{"formula": "Rb2FeF5", "sg": "Pnma", "xc": "HSE06 hybrid DFT", "calculated E_g^dir [eV]": 5.24}